First-principles data

r²SCAN run on LaIrP (P213) finished: cell volume V (12 atoms) = 251.2 Å³